| compound | symmetry | functional | bulk modulus B [GPa] |
|---|---|---|---|
| Ba₂TmNbO₆ | Fm3̄m, cubic | DFT-r2SCAN | 155 |